Computed values

We ran DFT (PBEsol) on Na3As-type lithium phosphide (+1% biaxial strain in the (11-20) plane) and found that its hole conductivity effective mass (directional harmonic mean) is 0.610 mₑ, its G$_{Hill}$ is 33.91 GPa, its Hill-averaged Young's modulus is 78.56 GPa, its E$_{strain}$ is 0.915 meV per atom and its mean in-plane stress (negative in compression) is 0.996 GPa. We ran a switching path on ice VIII (H2O) (space group I41/amd) and found that its ideal polarisation reversal field is 0.0 MV/cm. We ran PET-OMat-S (machine-learned potential) on half-Heusler HfNiSi (at 2 GPa) (remark: without LO-TO splitting) and found that its highest optical phonon frequency at Γ is 312 1/cm. We ran r2SCAN meta-GGA on Na$_2$O$_6$OsSb (space group P2$_1$/c, #14) and found that its theoretical VBM–CBM gap is 0.65 eV.